Simulation summary

ZnSr2NAs (P2_1/m, monoclinic), constrained to the Ba2ZnNAs lattice / hybrid DFT (HSE06) / calculated smallest direct gap 1.020 eV